Calculated properties

compound & space group & theory & remark & result \\
\hline
Ba-Pt compound BaPt$_3$ & R-3m, #166 & r²SCAN & - & cell volume V (hexagonal axes, Z = 3) 295.6 Å³ \\
Mo-W-Pt compound Mo$_3$W$_3$Pt$_2$ & C2, #5 & MACE-MPA-0 (machine-learned potential) & - & cell volume 251.6 Å³; number of atoms in the cell 16 \\
Ti$_3$WS$_7$Te & Pm, #6 & rev-vdW-DF2 & - & cell volume V 236.3 Å³; number of formula units Z 1 \\
V-Ga compound V$_3$Ga & Cmmm, #65 & GGA-PBE & - & unit-cell volume 111.7 Å³; number of formula units Z 2; volume per atom 13.96 Å³ \\
SrLi$_2$AsP & I4mm, #107 & PET-MAD-S 1.6 (machine-learned potential) & - & unit-cell volume (Z = 2) 194.6 Å³; volume per atom 19.46 Å³ \\
K2Sn2O3 & I213 & r²SCAN & - & volume of the conventional unit cell 584.4 Å³; number of atoms in the cell 28; volume per atom 20.87 Å³ \\
Ru$_4$GePb & P-6, #174 & GGA-PBE & - & unit-cell volume 292.8 Å³; number of formula units Z 3 \\
Rb$_3$Bi$_2$ScO$_6$ (rubidium bismuth scandium oxide) & P-3m1, #164 & r²SCAN & - & cell volume (Z = 1) 235.3 Å³ \\
CdF2 & P42/mnm & PET-MAD-S 1.6 (machine-learned potential) & - & unit-cell volume 91.37 Å³; number of formula units Z 2; volume per atom 15.23 Å³ \\
BaCaAlF7 & P2/c & r²SCAN & - & volume of the unit cell (Z = 4) 538.8 Å³ \\
CdSnO3 & R32 & PBE+D3 & - & unit cell volume (hexagonal axes, 30 atoms) 404.4 Å³ \\
Zr4RuPt3Si4 & Pm & SevenNet-0 (machine-learned potential) & - & unit cell volume (Z = 1) 198.6 Å³; volume per atom 16.55 Å³ \\
V-Mn-Al compound V$_2$Mn$_3$Al & P4/mmm, #123 & r²SCAN & doubtful & unit cell volume (Z = 1) 82.16 Å³ \\
YSc3C2 & R-3m & PET-MAD-S 1.6 (machine-learned potential) & - & unit-cell volume (hexagonal axes, 36 atoms) 684.5 Å³ \\
Y$_6$Pd$_2$C (yttrium palladium carbide) & C2/m, #12 & HSE & - & conventional cell volume (18 atoms) 447.8 Å³ \\
Fe3Ge & Pm-3m & r²SCAN & - & cell volume V (4 atoms) 49.16 Å³ \\
Sr2In3As3 & P4mm & PET-OMat-S (machine-learned potential) & - & unit cell volume (8 atoms) 219.6 Å³ \\
BaZrIrAl & F-43m & WC & - & unit cell volume (Z = 4) 325.9 Å³ \\
Ba-Mg-Ag compound Ba$_5$Mg$_4$Ag$_4$ & I4/m, #87 & r²SCAN & - & cell volume (26 atoms) 849.4 Å³; volume per atom 32.67 Å³ \\
Na$_2$NCl & P-6m2, #187 & GGA-PBE & - & unit-cell volume (8 atoms) 156.8 Å³ \\
PdP$_2$ (palladium phosphide) & Pa-3, #205 & r²SCAN & - & unit cell volume 189.2 Å³; number of atoms in the cell 12 \\
Cu-Ni-Ag-In compound CuNiAgIn$_2$ & Cm, #8 & r²SCAN & - & unit-cell volume (10 atoms) 174.3 Å³ \\
AgPS3 & Immm & vdW-DF3-opt2 & - & unit cell volume (Z = 4) 458.2 Å³; volume per atom 22.91 Å³ \\
CsCl-type ZnZr & - & LDA+SOC & - & cell volume V (Z = 1) 34.78 Å³; volume per atom 17.39 Å³ \\